DFT results

Formula  Space group  Case  Theory  Remark  Result
CV2  P-3m1  -1.2% uniaxial strain along [11-20]  rVV10  doubtful  mean Fermi velocity ⟨v_F⟩ 2.067 10⁵ m/s
Al2BiP  I-42d, no. 122  -  r2SCAN+rVV10 and r2SCAN  signs depend on the cell's orientation  piezoelectric modulus e14 0.11 C/m²; piezoelectric modulus e36 0.13 C/m²
double perovskite CoO6RuY2  -  -  r2SCAN+U  -  average Bader charge of Y 2.24 e; average Bader charge of Co 1.39 e; average Bader charge of Ru 1.77 e; average Bader charge of O -1.28 e
MnSiTa  P-62m, no. 189  -  r2SCAN  -  average Bader charge of Ta 1.05 e; average Bader charge of Mn 0.13 e; average Bader charge of Si -1.18 e